{"compound": "Ge2TeSe3", "space_group": "P-3m1", "method": "rVV10", "cell volume [Å³]": 293.3, "number of formula units Z": 2}
{"compound": "Fe₄C", "space_group": "Pm-3m", "method": "DFT-r2SCAN", "remark": "doubtful", "conventional cell volume [Å³]": 55.34, "number of atoms in the cell": 5}
{"compound": "Mg2Zn3Se4Te", "space_group": "Imm2", "method": "MACE-MPA-0 (machine-learned potential)", "volume of the unit cell [Å³]": 525.9, "number of formula units Z": 2, "volume per atom [Å³]": 26.30}
{"compound": "Cs2O", "space_group": "R-3m", "method": "PET-OMat-S (machine-learned potential)", "cell volume V (hexagonal axes, Z = 3) [Å³]": 352.4, "volume per atom [Å³]": 39.16}
{"compound": "VSe₄", "space_group": "P4/mcc", "method": "DFT-PBEsol", "volume of the conventional unit cell [Å³]": 204.2, "number of formula units Z": 2, "volume per atom [Å³]": 20.42}
{"compound": "Mg₆TlNaS₈", "space_group": "Fm-3m", "method": "DFT-r2SCAN", "unit cell volume [Å³]": 1188, "number of atoms in the cell": 64, "volume per atom [Å³]": 18.56}
{"compound": "Bi₂GeTe₄", "space_group": "R-3m", "method": "r2SCAN+D4", "unit cell volume (hexagonal axes, Z = 3) [Å³]": 688.6}
{"compound": "Tl3MnCl5", "space_group": "I4/mcm", "method": "PET-OMat-S (machine-learned potential)", "volume of the conventional unit cell [Å³]": 1101, "number of atoms in the cell": 36}
{"compound": "AlGaIn₆As₈", "space_group": "R3m", "method": "DFT-PBEsol", "unit cell volume (hexagonal axes) [Å³]": 1286, "number of formula units Z": 3}
{"compound": "IrSi₃As₂", "space_group": "P1", "method": "DFT-r2SCAN", "cell volume [Å³]": 217.1, "number of formula units Z": 2}
{"compound": "Bi2CdS4", "space_group": "C2/m", "method": "BLYP", "volume of the conventional unit cell [Å³]": 802.5, "number of formula units Z": 4, "volume per atom [Å³]": 28.66}
{"compound": "VLiF₄", "space_group": "I4₁md", "method": "DFT-PBEsol", "unit-cell volume (Z = 4) [Å³]": 257.0}